DFT results

With r2SCAN meta-GGA, we obtain for tetragonal AgBaFS [P4/nmm] an in-plane (ab) hole effective mass of 0.80 m₀. Calculations on monoclinic Na2Rh2S6U [C2/m] with r2SCAN meta-GGA yield a b-axis hole mass mh,b of 9.2 m₀ and a hole effective mass at 4° from the a axis of 20 m₀. Calculations on GaC3NH12 [R3m] with r2SCAN+rVV10 yield an in-plane (ab) hole effective mass of 3.0 m₀ and a mh* along c of 3.3 m₀. With r2SCAN+U+rVV10, we obtain for triclinic Br6Ga2InTi [P-1] a hole mass mh at 24 degrees from [111] of 0.27 m₀, a hole effective mass at 12° from the c axis of 0.46 m₀ and a hole mass mh at 5 degrees from [1−10] of 7.9 m₀. Calculations on orthorhombic BiCsO5Sr2 [Immm] with r2SCAN meta-GGA yield a b-axis hole mass mh,b of 1.9 m₀, a mh* along c of 6.8 m₀ and a hole effective mass along a of 9.9 m₀. With r2SCAN meta-GGA, we obtain for rhombohedral GeMg4Si [R-3m] an in-plane (ab) hole effective mass of 0.36 m₀ and a mh* along c of 0.38 m₀. Calculations on monoclinic BiCsSnTe3 [P21/m] with r2SCAN+rVV10 yield a b-axis hole mass mh,b of 0.35 m₀, a hole mass mh at 11 degrees from [101] of 1.1 m₀ and a hole mass mh at 3 degrees from [10−1] of 3.4 m₀. Calculations on tetragonal F10Na4Pa [P4/m] with r2SCAN meta-GGA yield an in-plane (ab) hole effective mass of 14 m₀ and a mh* along c of 3.8 m₀. With r2SCAN+rVV10, we obtain for RbLi2PSe4 [I-42m] an in-plane (ab) hole effective mass of 1.9 m₀ and a mh* along c of 1.7 m₀. With r2SCAN meta-GGA, we obtain for orthorhombic CsGaO2 [Cmce] a mh* along c of 3.6 m₀, a b-axis hole mass mh,b of 5.5 m₀ and a hole effective mass along a of 5.8 m₀. Calculations on CsNaMnCl4 [P21/m] with r2SCAN+U+rVV10 yield a b-axis hole mass mh,b of 0.85 m₀. Calculations on tetragonal Br5Cs2STa [I4mm] with r2SCAN+rVV10 yield an in-plane (ab) hole effective mass of 3.1 m₀ and a mh* along c of 1.1 m₀.